- I6Rb3Tb (space group C2): r²SCAN+rVV10 (remark: 4f moments left out) net magnetic moment 0.00 μB/formula unit
- AlGaGeO5 (space group C2/m): DFT-HSE06 net magnetic moment 0.00 μB/formula unit
- InPd7 (space group I4/mmm): DFT-r2SCAN net magnetic moment 0.00 μB/formula unit
- FeNi4Pt3 (space group Immm): PBEsol+SOC net magnetic moment 6.82 μB/formula unit
- ScZrCo (space group Cm): DFT-r2SCAN net magnetic moment 0.01 μB/formula unit
- AuLa2 (space group Pnma): r²SCAN+rVV10 net magnetic moment 0.00 μB/formula unit
- CdSe2Zn (space group P-4m2): HSE06+D3 net magnetic moment 0.00 μB/formula unit
- O6PbRu2Sr (space group Fm-3m): vdW-DF-cx (remark: another spin order may be lower) net magnetic moment 3.26 μB/formula unit
- CdPtSn (space group F-43m): BEEF-vdW net magnetic moment 0.00 μB/formula unit
- Bi3Na3S2Se4 (space group P-3m1): r²SCAN+rVV10 net magnetic moment 0.00 μB/formula unit
- Co2AuCu (space group P4/mmm): DFT-PBEsol (remark: another spin order may be lower) net magnetic moment 3.47 μB/formula unit
- AsBSe3 (space group C2/m): r²SCAN+rVV10 net magnetic moment 0.00 μB/formula unit
- AuMn3N (space group Pm-3m): WC (remark: not the ground state) net magnetic moment 10.02 μB/formula unit
- Au9MnNb2 (space group P4/mmm): OFR2 (remark: doubtful: the run may have ended in a false, metastable or unconverged electronic or spin state; another spin order may be lower) net magnetic moment 4.50 μB/formula unit
- N3OsTc5 (space group R3m): DFT-r2SCAN net magnetic moment 0.00 μB/formula unit
- A15 GeMo3: DFT-r2SCAN net magnetic moment 0.00 μB/formula unit
- BiFr3KPt2Sb3 (space group Pmn21): r²SCAN+rVV10 net magnetic moment 0.00 μB/formula unit
- UScTc2 (space group R-3m): DFT-r2SCAN net magnetic moment 0.00 μB/formula unit
- Sc2HfTe5 (space group C2/m): r²SCAN+rVV10 net magnetic moment 0.00 μB/formula unit
- Na2Sr3O4 (space group R-3m): r²SCAN+rVV10 net magnetic moment 0.00 μB/formula unit
- Mn2O7Se2 (space group R3): r²SCAN+U+rVV10 net magnetic moment 0.00 μB/formula unit
- KTi2VO6 (space group C2/m): r²SCAN+rVV10 (remark: the magnetic order is undecided) net magnetic moment 2.0 μB/formula unit
- RhPd8Pb (space group Amm2): DFT-PBE net magnetic moment 0.00 μB/formula unit
- CdLuV (space group I4mm): DFT-r2SCAN (remark: not the ground state) net magnetic moment 3.74 μB/formula unit